Calculated properties

Within r2SCAN, Ca1 O3 Si1 (C2/m) is found to have an effective mass of holes at 2° to the a-axis of 1.9 m0, a b-axis hole mass m_h,b of 6.1 m0 and a hole eff. mass (2° from ab-plane normal) of 14 m0. Within OFR2, ZrCuGe2 (P4/nmm) is found to have a formation energy of -0.51 eV atom⁻¹. intermetallic MnNiRhGa (F4̄3m) was studied in r2SCAN + SOC, where its μ_orb of Mn (spins ∥ a) equals 0.013 μB, its μ_orb of Ni (spins ∥ a) equals 0.033 μB and its μ_orb of Rh (spins ∥ a) equals 0.016 μB. the vanadium ruthenium arsenide V₂Ru₅As (Pbam) was studied in r2SCAN, where its ρλ product along the least favorable axis equals 32.8 ×10⁻¹⁶ Ω m². Within r2SCAN, the yttrium copper sulfide YCu₅S₄ (Immm) is found to have a ⟨V_Bader⟩(Y) of 13.6 Å^3, a ⟨V_Bader⟩(Cu) of 13.2 Å^3 and a ⟨V_Bader⟩(S) of 21.1 Å^3. the LaPt₂(100) (Fd3̄m)/HfN(100) (Fm3̄m) interface was studied in r2SCAN+rVV10, where its work of separation per unit area equals 2.18 J m-2, its minimum distance across the interface d_min equals 2.25 Å and its contact potential V_c equals 1.87 eV. Within r2SCAN+rVV10, Ge1 S3 Ta1 (Pnma) is found to have an unscreened free-carrier plasma energy ħω_p of 2.17 eV, a lowest principal unscreened plasma frequency of 0.48 eV, a lowest-energy plasmon of 0.93 eV, an energy width of the transparent range above the plasmon of 0.00 eV, a solar-weighted absorptance of an optically thick sample of 65 % and a visible light transmission (VLT) through a 10 nm film of 55 %. HfMo3S5Te3 (P3m1) was studied in HSE06+D3(BJ), where its average volume per atom equals 19.5 Å³/atom.